r2SCAN+U predicts that h-MnO3Y (P63cm) has an isochoric molar heat capacity at 50 K of 10.5 J/(mol K), an isochoric molar heat capacity at 100 K of 36.0 J/(mol K), an isochoric molar heat capacity at 200 K of 76.5 J/(mol K), an isochoric molar heat capacity at 298 K of 97.0 J/(mol K), an isochoric molar heat capacity at 600 K of 116.5 J/(mol K) and an isochoric molar heat capacity at 1000 K of 121.5 J/(mol K).

r²SCAN gives monoclinic O4PSm (P21/c) an isochoric molar heat capacity at 50 K of 16.2 J/(mol K), an isochoric molar heat capacity at 100 K of 43.8 J/(mol K), an isochoric molar heat capacity at 200 K of 78.6 J/(mol K), an isochoric molar heat capacity at 298 K of 99.6 J/(mol K), an isochoric molar heat capacity at 600 K of 130.2 J/(mol K) and an isochoric molar heat capacity at 1000 K of 141.6 J/(mol K).

r²SCAN predicts that rhombohedral B3InO9Sr3 (R-3) has an isochoric molar heat capacity at 50 K of 51 J/(mol K), an isochoric molar heat capacity at 100 K of 133 J/(mol K), an isochoric molar heat capacity at 200 K of 222 J/(mol K), an isochoric molar heat capacity at 298 K of 272 J/(mol K), an isochoric molar heat capacity at 600 K of 346 J/(mol K) and an isochoric molar heat capacity at 1000 K of 376 J/(mol K).

r2SCAN+rVV10 gives tetragonal Ba2S2Se2Zr (I4/mmm) an isochoric molar heat capacity at 50 K of 78.4 J/(mol K), an isochoric molar heat capacity at 100 K of 126.7 J/(mol K), an isochoric molar heat capacity at 200 K of 156.8 J/(mol K), an isochoric molar heat capacity at 298 K of 165.9 J/(mol K), an isochoric molar heat capacity at 600 K of 172.2 J/(mol K) and an isochoric molar heat capacity at 1000 K of 173.6 J/(mol K).

r2SCAN+rVV10 predicts that orthorhombic AuKS (Cmcm) has an isochoric molar heat capacity at 50 K of 34.8 J/(mol K), an isochoric molar heat capacity at 100 K of 52.8 J/(mol K), an isochoric molar heat capacity at 200 K of 66.3 J/(mol K), an isochoric molar heat capacity at 298 K of 70.5 J/(mol K), an isochoric molar heat capacity at 600 K of 73.8 J/(mol K) and an isochoric molar heat capacity at 1000 K of 74.4 J/(mol K).

r2SCAN+rVV10 predicts that rhombohedral CsNdS2 (R-3m) has an isochoric molar heat capacity at 50 K of 38.0 J/(mol K), an isochoric molar heat capacity at 100 K of 68.4 J/(mol K), an isochoric molar heat capacity at 200 K of 89.2 J/(mol K), an isochoric molar heat capacity at 298 K of 94.8 J/(mol K), an isochoric molar heat capacity at 600 K of 98.4 J/(mol K) and an isochoric molar heat capacity at 1000 K of 99.2 J/(mol K).

r²SCAN predicts that CaSnB2S6 (R-3) has an isochoric molar heat capacity at 50 K of 54 J/(mol K), an isochoric molar heat capacity at 100 K of 114 J/(mol K), an isochoric molar heat capacity at 200 K of 174 J/(mol K), an isochoric molar heat capacity at 298 K of 202 J/(mol K), an isochoric molar heat capacity at 600 K of 233 J/(mol K) and an isochoric molar heat capacity at 1000 K of 243 J/(mol K).

r²SCAN predicts that SmAuSn (P63mc) has an isochoric molar heat capacity at 50 K of 39.3 J/(mol K), an isochoric molar heat capacity at 100 K of 61.5 J/(mol K), an isochoric molar heat capacity at 200 K of 71.1 J/(mol K), an isochoric molar heat capacity at 298 K of 73.2 J/(mol K), an isochoric molar heat capacity at 600 K of 74.4 J/(mol K) and an isochoric molar heat capacity at 1000 K of 74.7 J/(mol K).

r2SCAN+U gives monoclinic Co2O5P (C2/c) an isochoric molar heat capacity at 50 K of 16.0 J/(mol K), an isochoric molar heat capacity at 100 K of 53.6 J/(mol K), an isochoric molar heat capacity at 200 K of 108.0 J/(mol K), an isochoric molar heat capacity at 298 K of 138.4 J/(mol K), an isochoric molar heat capacity at 600 K of 176.8 J/(mol K) and an isochoric molar heat capacity at 1000 K of 190.4 J/(mol K).

r²SCAN gives ε-Fe2N-type CW2 an isochoric molar heat capacity at 50 K of 18.3 J/(mol K), an isochoric molar heat capacity at 100 K of 37.2 J/(mol K), an isochoric molar heat capacity at 200 K of 50.7 J/(mol K), an isochoric molar heat capacity at 298 K of 59.4 J/(mol K), an isochoric molar heat capacity at 600 K of 69.6 J/(mol K) and an isochoric molar heat capacity at 1000 K of 72.9 J/(mol K).

r²SCAN gives orthorhombic Cu2F6In (Pnnm) an isochoric molar heat capacity at 50 K of 53.1 J/(mol K), an isochoric molar heat capacity at 100 K of 112.5 J/(mol K), an isochoric molar heat capacity at 200 K of 174.6 J/(mol K), an isochoric molar heat capacity at 298 K of 198.0 J/(mol K), an isochoric molar heat capacity at 600 K of 216.9 J/(mol K) and an isochoric molar heat capacity at 1000 K of 221.4 J/(mol K).

r2SCAN+rVV10 gives monoclinic EuPSe3 (P21/c) an isochoric molar heat capacity at 50 K of 50.5 J/(mol K), an isochoric molar heat capacity at 100 K of 83.5 J/(mol K), an isochoric molar heat capacity at 200 K of 106.5 J/(mol K), an isochoric molar heat capacity at 298 K of 115.0 J/(mol K), an isochoric molar heat capacity at 600 K of 122.0 J/(mol K) and an isochoric molar heat capacity at 1000 K of 123.5 J/(mol K).

r²SCAN predicts that orthorhombic Gd3O6Sc (Cmc21) has an isochoric molar heat capacity at 50 K of 37 J/(mol K), an isochoric molar heat capacity at 100 K of 91 J/(mol K), an isochoric molar heat capacity at 200 K of 167 J/(mol K), an isochoric molar heat capacity at 298 K of 203 J/(mol K), an isochoric molar heat capacity at 600 K of 236 J/(mol K) and an isochoric molar heat capacity at 1000 K of 244 J/(mol K).

r²SCAN predicts that orthorhombic CaNiSi2 (Cmcm) has an isochoric molar heat capacity at 50 K of 13.6 J/(mol K), an isochoric molar heat capacity at 100 K of 45.2 J/(mol K), an isochoric molar heat capacity at 200 K of 78.0 J/(mol K), an isochoric molar heat capacity at 298 K of 88.8 J/(mol K), an isochoric molar heat capacity at 600 K of 96.8 J/(mol K) and an isochoric molar heat capacity at 1000 K of 98.8 J/(mol K).

r²SCAN gives trigonal O6SbTiY (P-31c) an isochoric molar heat capacity at 50 K of 21.6 J/(mol K), an isochoric molar heat capacity at 100 K of 62.1 J/(mol K), an isochoric molar heat capacity at 200 K of 128.7 J/(mol K), an isochoric molar heat capacity at 298 K of 166.5 J/(mol K), an isochoric molar heat capacity at 600 K of 207.0 J/(mol K) and an isochoric molar heat capacity at 1000 K of 217.8 J/(mol K).

r²SCAN gives trigonal GeO6SeSr (P312) an isochoric molar heat capacity at 50 K of 21.6 J/(mol K), an isochoric molar heat capacity at 100 K of 58.5 J/(mol K), an isochoric molar heat capacity at 200 K of 119.7 J/(mol K), an isochoric molar heat capacity at 298 K of 158.4 J/(mol K), an isochoric molar heat capacity at 600 K of 203.4 J/(mol K) and an isochoric molar heat capacity at 1000 K of 216.0 J/(mol K).